Calculated properties

orthorhombic InLaO₃ | r2SCAN, quasi-harmonic to first order, at constant pressure, with the electrons' part, if any | heat capacity at constant pressure at 300 K by r2SCAN: 105.5 J/(mol K)
TbB3O6 in Ibam | r2SCAN, quasi-harmonic to first order, at constant pressure, with the electrons' part, if any | heat capacity at constant pressure at 300 K by r2SCAN: 141 J/(mol K)